DFT results

## orthorhombic Ca3GeO (Pnma, #62), 600 K
r2SCAN results
median heat-carrier MFP: 1.5 nm
median group velocity of heat-carrying phonons: 2.1 km s⁻¹
thermal-conductivity-weighted median phonon lifetime: 0.71 ps

## tetragonal Sc3ZnAl2 (P4/mmm, #123)
HSE06 results
lowest Γ-point phonon frequency excluding acoustic modes (imaginary reported as negative): 120.2 cm-1